First-principles data

| Crystal | Space group | Method | Result |
|---|---|---|---|
| cubic Zr$_{3}$N$_{4}$ | - | HSE06 | volume of the conventional unit cell 306.0 Å³; number of formula units Z 4; volume per atom 10.93 Å³ |
| orthorhombic TiTl$_{2}$BeTe$_{4}$ | Fmm2 | PET-OMat-S (machine-learned potential) | unit cell volume (96 atoms) 2992 Å³ |
| rhombohedral PtLa$_{2}$S | R$\bar{3}$m | HSE06 | unit-cell volume (hexagonal axes) 324.7 Å³; number of formula units Z 3 |
| triclinic Ga$_{3}$InS$_{2}$Te$_{4}$ | P1 | r2SCAN | cell volume 305.7 Å³; number of formula units Z 1 |
| Cu3TaSe2S2 | Cmm2 | HSE06+D3 | unit-cell volume (16 atoms) 332.0 Å³; volume per atom 20.75 Å³ |
| Be2HgZn3S6 | P3m1 | MACE-MPA-0+D3(BJ) (machine-learned potential) | volume of the conventional unit cell 222.8 Å³; number of formula units Z 1 |
| CoNi | R-3m | EAM (force field) | conventional cell volume (hexagonal axes, 6 atoms) 66.17 Å³ |
| monoclinic Hf$_{3}$PuCe$_{2}$N$_{6}$ | C2/m | r2SCAN | volume of the unit cell (24 atoms) 323.3 Å³ |